{"compound": "MnB₂F₈", "space_group": "C2/m, No. 12", "method": "r²SCAN+U+rVV10", "VB effective density of states at 300 K [cm^-3]": 1.4e+21, "E(VB) − E(VB−1) in the spin channel of the valence-band maximum [eV]": 0.10, "absolute VBM↑–VBM↓ separation [eV]": 1.72}
{"compound": "PuCuRbS₃", "space_group": "Cmcm, No. 63", "method": "r²SCAN+rVV10", "VB effective density of states at 300 K [cm^-3]": 9.6e+19, "E(VB) − E(VB−1) in the spin channel of the valence-band maximum [eV]": 0.19, "absolute VBM↑–VBM↓ separation [eV]": 0.44}
{"compound": "EuCs₂Br₂Cl₂", "space_group": "I4/mmm, No. 139", "method": "r²SCAN+rVV10", "VB effective density of states at 300 K [cm^-3]": 1e+21, "E(VB) − E(VB−1) in the spin channel of the valence-band maximum [eV]": 0.00}
{"compound": "Cu₂Mn₃CrP₆O₂₄", "space_group": "P1, No. 1", "method": "r²SCAN+U", "VB effective density of states at 300 K [cm^-3]": 1.5e+20, "E(VB) − E(VB−1) in the spin channel of the valence-band maximum [eV]": 0.26, "absolute VBM↑–VBM↓ separation [eV]": 0.11}